Computed values

At the DFT-r2SCAN level, L12 AuPd3 shows a unit-cell volume of 62.14 Å³ and a number of atoms in the cell of 4.